Simulation summary

Calculations on Ti3Pd5 (P4/mmm) (+1.6% biaxial strain in the (110) plane) with optB88-vdW yield an average DOS within approximately ±0.2 eV of the Fermi level of 0.775 states/eV per atom.

With r2SCAN meta-GGA, we obtain for NbGaAl (Cmcm) a PDOS(EF) of niobium 4d orbitals per eV per atom of Nb of 0.68, a PDOS(EF) of gallium 4s orbitals per eV per atom of Ga of 0.013, a PDOS(EF) of gallium 4p orbitals per eV per atom of Ga of 0.094 and a PDOS(EF) of aluminum 3p orbitals per eV per atom of Al of 0.13.

Calculations on Mn2ZnB2 (Cmmm) with r2SCAN meta-GGA yield a maximum local moment m_max of 2.86 μ_B, a μ_0M_s of 1.34 T, an unsigned degree of spin polarisation at EF of 12 % and an E(lowest non-FM order) − E(FM) of 9 meV per magnetic atom.

Calculations on Ag on Ti's site in amorphous TiO2 (mean over sites) with HSE06 hybrid DFT (remark: this method failed its lab check; a learned potential made the glass) yield a (0/−) thermodynamic transition level above the valence band edge of 1.79 eV, a (0/−) thermodynamic transition level below the conduction band edge of 2.45 eV, a (−/2−) thermodynamic transition level above the valence band edge of 1.84 eV, a (−/2−) thermodynamic transition level below the conduction band edge of 2.40 eV, a (2−/3−) thermodynamic transition level above the valence band edge of 2.04 eV and a (2−/3−) thermodynamic transition level below the conduction band edge of 2.20 eV.